{"formula": "GaAl₄PAs₄", "sg": "R3m", "case": "[11̄00], [112̄0] shear strain component = +3.38%", "xc": "DFT-r2SCAN", "theoretical smallest valence-to-conduction band gap at the same k-point [eV]": 1.726}